Computed values

Na3BiSnO5 in C2/m
functional: r²SCAN
cell volume per atom: 14 Å³/atom

Zn3Al2S6 in R3, Ga substituting for Zn, 1 in 9
functional: GGA-PBEsol
remark: doubtful: the moment doesn't fit the electron count, so bands are partly filled on this k-mesh
total magnetic moment per cell: 0.828 μ_B
maximum atom-resolved spin moment: 0.228 μ_B

rocksalt lead selenide
functional: GGA-PBEsol
cell parameter a: 6.097 angstrom
ρ: 8.388 g cm⁻³
mean nearest-neighbor separation: 3.048 angstrom
minimum first-shell distance around Pb: 3.048 angstrom
maximum distance from Pb to its first-shell neighbors: 3.048 angstrom
experiment: a = 6.12 Å (cF8), density 8.15 g/cm³ (300 K)

lithium fluoride in Fm-3m, 6 GPa
functional: GW (G0W0 from PBEsol)
computed smallest direct gap: 14.22 eV
experiment: LiF (rock salt, Fm-3m) at ambient pressure: band gap 13.7 eV (mostly low-temperature values)